[r²SCAN] AlB2P3 in P3m1, at a pressure of 4 GPa: relative volume change = -2.983 %
[r²SCAN] SnGe3C2 in P3m1, at a pressure of 5 GPa: relative volume change = -4.330 %